Computed values

Formula	Symmetry	Functional	Remark	Result
CeFe4Al8	I4/mmm	r2SCAN meta-GGA	-	volume 14.8 Å³ per atom
Ca2PtO4	Pbam	r2SCAN meta-GGA	without LO-TO splitting	top optical phonon 604 cm⁻¹
SnGe3O8	Immm	HSE06 hybrid DFT	-	calculated band gap 3.28 eV
TiVW2N2	Imm2	DFT (PBEsol)	-	bulk modulus 293 GPa